First-principles data

| formula | symmetry | method | result | measured |
|---|---|---|---|---|
| Ga2O3 | R-3 | DFT-PBEsol | low-frequency dielectric constant 14.4 | Ga2O3 (C2/m): static permittivity 10 (approximate) |
| Ga2AlN3 | Imm2 | at 0 K, r²SCAN | maximum clamped Pockels coefficient r^S 0.25 pm/V; largest clamped electro-optic figure of merit n³r/ε with ε along the field 0.31 pm/V; clamped Pockels figure of merit n³r maximised over direction 2.8 pm/V | - |
| C13H9ClCu2N4 | P-1 | r²SCAN+rVV10 | exfoliation energy 14.5 meV/Å²; per-atom exfoliation energy 40 meV/atom; work function difference ΔΦ between the two faces of the monolayer 0.09 eV; out-of-plane distance between a layer's outermost nuclei 3.03 Å | - |
| LaY2Pd9 | R-3m | DFT (r2SCAN) | number of electrons in occupied 4d states per Pd atom 9.3; centre of gravity of the occupied Pd 4d states with respect to the Fermi energy -2.88 eV | - |